Calculated properties

With DFT-r2SCAN, we obtain for IrNiRhZr (space group Pmmm) a Zr 4d projected DOS at the Fermi level (states/eV per Zr atom) of 0.28, a Ni 3d projected DOS at the Fermi level (states/eV per Ni atom) of 0.82, a Rh 4d projected DOS at the Fermi level (states/eV per Rh atom) of 0.85 and an Ir 5d projected DOS at the Fermi level (states/eV per Ir atom) of 0.90.